Simulation summary

orthorhombic PtTe5 (Cmmm), at a pressure of 3 GPa by optPBE-vdW -> lowest optical phonon at the zone centre (negative if imaginary) 31.34 cm⁻¹
orthorhombic CdLi2GeSe2Te2 (Fmm2), (010) biaxial strain, ε_∥ = +2%, ε_⊥ = 0 by PET-OMat-S+D3(BJ) (machine-learned potential) -> lowest optical phonon at the zone centre (negative if imaginary) 39.19 cm⁻¹
hexagonal W3V2C2N3 (P-6m2) by DFT-PBEsol -> lowest optical phonon at the zone centre (negative if imaginary) 88.65 cm⁻¹, resistivity from phonons at 300 K (in the basal plane) 43.73 μΩ cm, electron-phonon coupling constant λ 0.375, electrons' mean free path at 300 K 6.661 nm
orthorhombic PtCu3Mo4 (Cmm2) by PET-OMat-S (machine-learned potential) -> lowest optical phonon at the zone centre (negative if imaginary) -33.91 cm⁻¹
monoclinic Al6WNbNi4 (C2/m) by PET-OMat-S (machine-learned potential) -> lowest optical phonon at the zone centre (negative if imaginary) 28.56 cm⁻¹
rhombohedral LaH2Br (R-3m), at a pressure of 6 GPa by HSE06+D3 -> lowest optical phonon at the zone centre (negative if imaginary) 51.59 cm⁻¹
InSnTe (R-3m) by rVV10 -> lowest optical phonon at the zone centre (negative if imaginary) 27.09 cm⁻¹
In3AlSe6 (R3), +0.75% biaxial strain in the (0001) plane by DFT (r2SCAN) -> lowest optical phonon at the zone centre (negative if imaginary) 54.06 cm⁻¹
triclinic C2H6N10S2 (P-1), at a pressure of 1.5 GPa by rVV10 -> lowest optical phonon at the zone centre (negative if imaginary) 101.0 cm⁻¹
tetragonal ordered ZnS0.25Se0.5Te0.25 (P-4m2) by DFT (r2SCAN) -> lowest optical phonon at the zone centre (negative if imaginary) 53.78 cm⁻¹, mean lattice thermal conductivity at 300 K 11.23 W/(m K), lattice thermal conductivity across the c axis at 300 K 12.47 W/(m K), lattice thermal conductivity along the c axis at 300 K 8.753 W/(m K), mean lattice thermal conductivity at 300 K with a single isotope of each element 11.69 W/(m K)
orthorhombic Zn7S3Te4 (Imm2), shear strain of +4.5% between the [001] and [100] directions by hybrid DFT (HSE06) -> lowest optical phonon at the zone centre (negative if imaginary) 37.74 cm⁻¹
orthorhombic ordered Ba0.25Ca0.75Se (Cmmm) by SevenNet-l3i5+D3(BJ) (machine-learned potential) -> lowest optical phonon at the zone centre (negative if imaginary) 62.63 cm⁻¹
tetragonal AuAg2Zr (I4/mmm) by EAM (force field) (remark: doubtful: it relaxed to a cell whose proportions differ from the given one's by over 8%) -> lowest optical phonon at the zone centre (negative if imaginary) 83.40 cm⁻¹
InGa3PSb3 (Pmm2) by hybrid DFT (HSE06) -> lowest optical phonon at the zone centre (negative if imaginary) 41.87 cm⁻¹
Zr2SSe2Te (Pm) by rVV10 -> lowest optical phonon at the zone centre (negative if imaginary) 55.82 cm⁻¹
tetragonal Ga2ZnZr (P4/mmm), at a pressure of 1.5 GPa by DFT-PBEsol -> lowest optical phonon at the zone centre (negative if imaginary) 125.8 cm⁻¹